Simulation summary

| Crystal | Space group | Theory | Result |
|---|---|---|---|
| Hf3GeC | Cmcm | r2SCAN | volume of the unit cell 333.8 Å³; number of atoms in the cell 20 |
| SnCu₂Ag | P3m1 | PBEsol | cell volume (Z = 1) 65.26 Å³ |
| CSi₃O₈ | R3m | MACE-MPA-0 (machine-learned potential) | unit-cell volume (hexagonal axes) 551.4 Å³; number of atoms in the cell 36 |
| ordered Ba₀.₅Ca₀.₅TiO₃ | Amm2 | PBE | unit cell volume (20 atoms) 253.5 Å³ |
| BaGeOsO₆ | P312 | PBEsol | cell volume V 129.0 Å³; number of atoms in the cell 9; volume per atom 14.33 Å³ |
| SrZn2As2 | P-3m1 | r2SCAN+rVV10 | volume of the conventional unit cell 110.2 Å³; number of formula units Z 1; volume per atom 22.05 Å³ |
| Hg₃Rh₅Fe₂Mn₂ | I4̄m2 | r2SCAN | unit cell volume (24 atoms) 385.7 Å³; volume per atom 16.07 Å³ |
| NiCoHf₂Si₄ | Pm | PBEsol | conventional cell volume 109.1 Å³; number of atoms in the cell 8 |
| MoTa₃N₂ | P3m1 | PBEsol | unit cell volume (6 atoms) 77.56 Å³ |
| Fe₂PBr | R3̄m | PET-OMat-S (machine-learned potential) | cell volume (hexagonal axes) 187.1 Å³; number of atoms in the cell 12 |
| Ni₂PtCo₃Fe₂ | Fmm2 | EAM (force field) | unit cell volume (32 atoms) 359.3 Å³ |
| Zr₆C₂N | P3̄1m | PBEsol | volume of the conventional unit cell (9 atoms) 148.5 Å³ |
| FeNiH | P4/mmm | r2SCAN | cell volume V (Z = 1) 24.51 Å³ |
| SnTi₃O₈ | P4̄3m | HSE06 | unit-cell volume (Z = 1) 115.6 Å³; volume per atom 9.631 Å³ |
| NiYbSr₃O₆ | C2/c | r2SCAN+U | volume of the conventional unit cell (Z = 4) 605.0 Å³; volume per atom 13.75 Å³ |
| CrBrCl | C2/c | r2SCAN+U | volume of the conventional unit cell 625.9 Å³; number of formula units Z 8; volume per atom 26.08 Å³ |
| Rh2ZnGe | Fm-3m | r2SCAN | volume of the conventional unit cell (Z = 4) 215.4 Å³ |
| Nb₂PdTe₆ | C2/m | r2SCAN+rVV10 | unit cell volume 491.6 Å³; number of formula units Z 2 |
| CuPt₄Co₃ | P4/mmm | HSE03 | unit cell volume 112.5 Å³; number of atoms in the cell 8 |
| RuMg₂Ba₂O₂ | I4/mmm | r2SCAN+rVV10 | unit cell volume (14 atoms) 267.8 Å³ |
| Bi4Te3S3 | R3m | HSE06+D3 | unit cell volume (hexagonal axes) 848.1 Å³; number of formula units Z 3 |
| Zr₄N₃ | Pm3̄m | r2SCAN | conventional cell volume (7 atoms) 96.32 Å³ |
| VCuO₃ | P1̄ | r2SCAN+U | unit cell volume 261.0 Å³; number of atoms in the cell 20; volume per atom 13.05 Å³ |
| Ga₂PdGd₆ | Immm | r2SCAN | cell volume 979.2 Å³; number of formula units Z 4; volume per atom 27.20 Å³ |